Simulation summary

Formula & Symmetry & Method & Result \\
\hline
Sc2MgPt9 & P4/mmm & r2SCAN meta-GGA & shear modulus 93.0 GPa; Young's modulus 244 GPa; Poisson ratio 0.31; density 16.6 g/cm³; hydrostatic bulk modulus 214 GPa; universal anisotropy index 0.32 \\
Ba$_{3}$SnTa$_{2}$O$_{9}$ & P-3m1, trigonal & r2SCAN shifted to the HSE06 gap & refractive index at long wavelengths 2.19; electronic permittivity 4.79; refractive index at 589 nm 2.29; birefringence at long wavelengths 0.052; birefringence at 589 nm 0.081; onset of direct absorption at 1 per μm 2.93 eV \\